DFT results

Am1 Rb1 Se4 (P4/nbm) by r²SCAN+rVV10 -> unit cell volume (12 atoms) 341.2 Å³
zinc-blende GaAs by Tersoff (force field) -> unit cell volume (Z = 4) 180.6 Å³, volume per atom 22.58 Å³
Ca2 Ga3 Rh4 Zn1 (P4̄m2) by r2SCAN -> unit cell volume 179.6 Å³, number of atoms in the cell 10
B3 O15 P3 Pb1 Sr2 (C2) by r2SCAN -> unit cell volume 561.7 Å³, number of formula units Z 2
Y2Re2Si2B (I4/mmm) by r2SCAN -> unit cell volume 249.3 Å³, number of formula units Z 2, volume per atom 17.81 Å³
Cu1 I2 Li4 N1 (Immm) by HSE06 -> unit cell volume 319.0 Å³, number of atoms in the cell 16, volume per atom 19.93 Å³
Al3 As2 Ga1 Sb2 (R3m) by PET-OMAD-S (machine-learned potential) -> unit cell volume (hexagonal axes, 24 atoms) 622.3 Å³, volume per atom 25.93 Å³
Mo4GaGeC2 (P-6m2) by PBEsol -> unit cell volume (Z = 1) 104.3 Å³, volume per atom 13.04 Å³
Cr1 Si4 W1 (C2/m) by r2SCAN -> unit cell volume 151.0 Å³, number of atoms in the cell 12, volume per atom 12.58 Å³
Ca6 N2 Sn3 Sr1 (Cmmm) by r2SCAN -> unit cell volume 594.0 Å³, number of formula units Z 2
Ag1 Cu1 F3 (P2₁/c) by r²SCAN+U+rVV10 -> unit cell volume 244.0 Å³, number of atoms in the cell 20
Ag3 Ga1 (Pm3̄m) by LDA -> unit cell volume (Z = 1) 63.21 Å³, volume per atom 15.80 Å³